First-principles data

Se on Ge's site in Ga2GeSe (space group I-42d) (in the growth that favours it most) was studied in r2SCAN with HSE06 band edges (remark: further charges may be stable), where its formation energy at the VBM for charge state +2 equals -0.33 eV, its formation energy at the VBM for charge state +1 equals 0.85 eV and its formation energy at the VBM for charge state 0 equals 2.05 eV. Within r2SCAN+rVV10 with HSE06 band edges, a Sb atom occupying a Te lattice site (Sb$_{Te}$) in copper zirconium telluride Cu$_2$ZrTe$_3$ (space group C2/m, No. 12) (Wyckoff position 4i (0.25, 0, 0.22), at the chemical potential limit that most favours the defect) is found to have a formation energy at the VBM for charge state 0 of 0.65 eV and a formation energy at the VBM for charge state -1 of 0.67 eV. An Al atom occupying an As lattice site (Al$_{As}$) in monoclinic As$_2$Se$_3$ (at (0.37, 0.2, 0.76), Wyckoff 4e, for the growth condition that minimizes the defect's E$_f$) was studied in r2SCAN+rVV10 with HSE06 band edges (remark: further charges may be stable), where its formation energy at the VBM for charge state 0 equals 0.79 eV and its formation energy at the VBM for charge state -1 equals 2.92 eV. A Co atom occupying a Te lattice site (Co$_{Te}$) in BaTeS$_3$ (space group Pnma, No. 62) (under the most favorable growth conditions for the defect) was studied in r2SCAN+rVV10 with HSE06 band edges, where its formation energy at the VBM for charge state -3 equals 7.59 eV. An O-site vacancy (V$_{O}$) in MgSe$_2$O$_5$ (space group Pbcn, No. 60) (Wyckoff 8d, x = 0.19, y = 0.21, z = 0.16, optimal growth conditions for forming this defect) was studied in r2SCAN with HSE06 band edges (remark: further charges may be stable), where its formation energy at the VBM for charge state +2 equals -1.54 eV, its formation energy at the VBM for charge state +1 equals -0.27 eV and its formation energy at the VBM for charge state 0 equals 1.40 eV. Within r2SCAN with HSE06 band edges, interstitial H in alpha-ZnP2 (space group P43212) (in the growth that favours it most) is found to have a formation energy at the VBM for charge state +1 of 0.54 eV, a formation energy at the VBM for charge state 0 of 2.44 eV and a formation energy at the VBM for charge state -1 of 3.52 eV. Within r2SCAN with HSE06 band edges, F on S's site in RbIn5S8 (space group C2/m) (site 4i at 0.33 0 0.02, in the growth that favours it most) (remark: further charges may be stable) is found to have a formation energy at the VBM for charge state +1 of -1.33 eV and a formation energy at the VBM for charge state -1 of 3.52 eV. H in an interstitial position (H$_{i}$) in lithium magnesium silicide Li$_2$MgSi (space group P$\bar{4}$3m, No. 215) (under the most favorable growth conditions for the defect) was studied in r2SCAN with HSE06 band edges, where its formation energy at the VBM for charge state +1 equals 1.21 eV and its formation energy at the VBM for charge state -1 equals 1.56 eV. Within r2SCAN+rVV10 with HSE06 band edges, Li in an interstitial position (Li$_{i}$) in Te$_2$SeO$_7$ (space group Pmn2$_1$, No. 31) (in equilibrium with the competing phases the host would decompose into) (remark: further charges may be stable) is found to have a formation energy at the VBM for charge state +1 of -1.42 eV. Within r2SCAN with HSE06 band edges, a Hf-site vacancy (V$_{Hf}$) in hafnium titanium oxide HfTiO$_4$ (space group P$\bar{1}$, No. 2) (under the most favorable growth conditions for the defect) is found to have a formation energy at the VBM for charge state -3 of 12.20 eV and a formation energy at the VBM for charge state -4 of 13.63 eV. Within r2SCAN with HSE06 band edges, a Si atom occupying a Sb lattice site (Si$_{Sb}$) in double perovskite Sr$_2$SmSbO$_6$ (under the most favorable growth conditions for the defect) (remark: further charges may be stable) is found to have a formation energy at the VBM for charge state 0 of 3.48 eV and a formation energy at the VBM for charge state -1 of 5.11 eV. A Ho atom occupying a Ca lattice site (Ho$_{Ca}$) in barium calcium gallium oxide BaCaGa$_4$O$_8$ (space group Imm2, No. 44) (under the most favorable growth conditions for the defect) was studied in r2SCAN with HSE06 band edges, where its formation energy at the VBM for charge state +1 equals -3.30 eV, its formation energy at the VBM for charge state 0 equals 1.58 eV and its formation energy at the VBM for charge state -1 equals 7.10 eV. H in an interstitial position (H$_{i}$) in Pd$_3$P$_2$S$_8$ (space group P$\bar{3}$m1, No. 164) (under the most favorable growth conditions for the defect) was studied in r2SCAN+rVV10 with HSE06 band edges (remark: further charges may be stable), where its formation energy at the VBM for charge state +1 equals -0.08 eV, its formation energy at the VBM for charge state 0 equals 1.79 eV and its formation energy at the VBM for charge state -1 equals 3.50 eV. Al on Te's site in LiAlTe2 (space group I-42d) (in the growth that favours it most) was studied in r2SCAN+rVV10 with HSE06 band edges (remark: further charges may be stable), where its formation energy at the VBM for charge state +3 equals 0.78 eV, its formation energy at the VBM for charge state +2 equals 1.50 eV, its formation energy at the VBM for charge state +1 equals 1.64 eV, its formation energy at the VBM for charge state 0 equals 3.01 eV, its formation energy at the VBM for charge state -1 equals 5.01 eV and its formation energy at the VBM for charge state -2 equals 7.91 eV. An O-site vacancy (V$_{O}$) in SnPO$_3$F (space group P2$_1$/c, No. 14) (at (0.24, 0.58, 0.98), Wyckoff 4e, for the growth condition that minimizes the defect's E$_f$) was studied in r2SCAN+rVV10 with HSE06 band edges (remark: further charges may be stable), where its formation energy at the VBM for charge state +2 equals -1.79 eV and its formation energy at the VBM for charge state 0 equals 1.19 eV. Within r2SCAN+rVV10 with HSE06 band edges, a Ge-site vacancy (V$_{Ge}$) in Cd$_2$Ge$_2$As$_3$P (space group C2, No. 5) (under the most favorable growth conditions for the defect) is found to have a formation energy at the VBM for charge state +2 of 1.60 eV, a formation energy at the VBM for charge state 0 of 1.44 eV, a formation energy at the VBM for charge state -1 of 2.44 eV, a formation energy at the VBM for charge state -2 of 3.31 eV and a formation energy at the VBM for charge state -3 of 4.78 eV. Within r2SCAN+rVV10 with HSE06 band edges, a native Se interstitial (Se$_{i}$) in orthorhombic BiSbSe$_3$ (space group Pnma, No. 62) (under the most favorable growth conditions for the defect) (remark: further charges may be stable) is found to have a formation energy at the VBM for charge state +4 of -0.41 eV, a formation energy at the VBM for charge state +3 of -0.23 eV, a formation energy at the VBM for charge state +2 of -0.01 eV, a formation energy at the VBM for charge state +1 of 0.82 eV, a formation energy at the VBM for charge state 0 of 1.01 eV and a formation energy at the VBM for charge state -1 of 2.76 eV. A Zn atom occupying a Li lattice site (Zn$_{Li}$) in lithium magnesium ruthenium hydride LiMg$_2$RuH$_7$ (space group P6$_3$/mmc, No. 194) (in equilibrium with the competing phases the host would decompose into) was studied in r2SCAN with HSE06 band edges, where its formation energy at the VBM for charge state +1 equals -1.67 eV, its formation energy at the VBM for charge state 0 equals 2.77 eV and its formation energy at the VBM for charge state -1 equals 5.80 eV. Within r2SCAN with HSE06 band edges, an Ag-site vacancy (V$_{Ag}$) in LaAg$_3$P$_2$S$_8$ (space group C2/c, No. 15) (8f site at (0.15, 0.11, 0.77), most favorable growth conditions for the defect) (remark: further charges may be stable) is found to have a formation energy at the VBM for charge state -1 of 1.08 eV. Ge vacancy in CoGeTe (space group Pbca) (in the growth that favours it most) was studied in r2SCAN with HSE06 band edges (remark: further charges may be stable), where its formation energy at the VBM for charge state -1 equals 2.38 eV and its formation energy at the VBM for charge state -2 equals 3.18 eV. Within r2SCAN+rVV10 with HSE06 band edges, a Eu atom occupying a Hg lattice site (Eu$_{Hg}$) in HgIn$_4$P$_4$S (space group R3m, No. 160) (under the most favorable growth conditions for the defect) is found to have a formation energy at the VBM for charge state 0 of 1.12 eV. Ti in an interstitial position (Ti$_{i}$) in β-Ga$_2$O$_3$ (space group C2/m, No. 12) (under the most favorable growth conditions for the defect) was studied in r2SCAN with HSE06 band edges (remark: further charges may be stable), where its formation energy at the VBM for charge state 0 equals 6.38 eV. Cr on Li's site in LiAlGe (space group F-43m) (in the growth that favours it most) was studied in r2SCAN with HSE06 band edges (remark: further charges may be stable), where its formation energy at the VBM for charge state +1 equals 1.47 eV and its formation energy at the VBM for charge state 0 equals 0.94 eV. A F atom occupying an O lattice site (F$_{O}$) in Na$_2$Ba$_2$UO$_2$S$_4$ (space group P$\bar{1}$, No. 2) (under the most favorable growth conditions for the defect) was studied in r2SCAN with HSE06 band edges, where its formation energy at the VBM for charge state +1 equals -0.53 eV and its formation energy at the VBM for charge state 0 equals 0.36 eV. Within r2SCAN with HSE06 band edges, an Al-site vacancy (V$_{Al}$) in yttrium aluminum oxide YAlO$_3$ (space group Pnma, No. 62) (under the most favorable growth conditions for the defect) is found to have a formation energy at the VBM for charge state +1 of 4.94 eV, a formation energy at the VBM for charge state -1 of 7.89 eV, a formation energy at the VBM for charge state -2 of 8.66 eV and a formation energy at the VBM for charge state -3 of 10.50 eV. Within r2SCAN with HSE06 band edges, Se on S's site in Zn4Se3S (space group P-43m) (in the growth that favours it most) is found to have a formation energy at the VBM for charge state 0 of -0.09 eV. F on O's site in LiInMo3O8 (space group P3m1) (site 3d at 0.16 0.84 0.78, in the growth that favours it most) was studied in r2SCAN with HSE06 band edges (remark: further charges may be stable), where its formation energy at the VBM for charge state +1 equals -1.03 eV. Si on Al's site in Ag2Al2TeS3 (space group C2) (in the growth that favours it most) was studied in r2SCAN with HSE06 band edges (remark: further charges may be stable), where its formation energy at the VBM for charge state +1 equals -0.76 eV and its formation energy at the VBM for charge state -1 equals 3.53 eV. Ca on Y's site in rock-salt YN (space group Fm-3m) (in the growth that favours it most) was studied in r2SCAN with HSE06 band edges, where its formation energy at the VBM for charge state 0 equals 1.16 eV and its formation energy at the VBM for charge state -1 equals 1.16 eV. A Tl-site vacancy (V$_{Tl}$) in rubidium thallium iodide Rb$_3$Tl$_2$I$_5$ (space group C2/m, No. 12) (under the most favorable growth conditions for the defect) was studied in r2SCAN+rVV10 with HSE06 band edges (remark: further charges may be stable), where its formation energy at the VBM for charge state 0 equals 1.52 eV and its formation energy at the VBM for charge state -1 equals 2.37 eV. A La-site vacancy (V$_{La}$) in calcium lanthanum niobium oxide Ca$_2$LaNbO$_6$ (space group Pc, No. 7) (under the most favorable growth conditions for the defect) was studied in r2SCAN with HSE06 band edges, where its formation energy at the VBM for charge state +1 equals 2.29 eV, its formation energy at the VBM for charge state 0 equals 3.77 eV and its formation energy at the VBM for charge state -3 equals 8.52 eV. Mg vacancy in MgZnTe2 (space group P-4m2) (in the growth that favours it most) was studied in r2SCAN+rVV10 with HSE06 band edges (remark: further charges may be stable), where its formation energy at the VBM for charge state 0 equals 2.12 eV, its formation energy at the VBM for charge state -1 equals 2.51 eV and its formation energy at the VBM for charge state -2 equals 3.63 eV.